Calculations on Ca7Bi2SiO6 [Ccce] with DFT-r2SCAN yield a total spin moment per formula unit of 0.00 μB.
Calculations on Ta12C7N [P1] with DFT-r2SCAN yield a total spin moment per formula unit of 0.00 μB.
Calculations on rocksalt neptunium monosulfide with OFR2 (remark: another spin order may be lower) yield a total spin moment per formula unit of 3.70 μB.
Calculations on K2NaInSb2 [Cmce] with DFT-r2SCAN yield a total spin moment per formula unit of 0.00 μB.